Bi<sub>3</sub>Te<sub>4</sub> (space group R-3m, No. 166) by r²SCAN+rVV10 → mass density 7.78 g/cm^3, formation energy with respect to competing phases 69 meV atom⁻¹, cohesive energy (E<sub>coh</sub>) 2.68 eV atom⁻¹, N(E<sub>F</sub>) 0.50 per eV per atom
Hf<sub>48</sub>C<sub>12</sub>O<sub>12</sub>S (space group P1, No. 1), no spin by r²SCAN → mass density 12.97 g/cm^3, cohesive energy (E<sub>coh</sub>) 7.25 eV atom⁻¹, N(E<sub>F</sub>) 0.353 per eV per atom